Computed values

1. Mo2O4(P2O7) (Pc), temperature: 300: r2SCAN+U lattice thermal conductivity along c at 300 K by the Boltzmann equation in r2SCAN+U 1.56 W/(m K)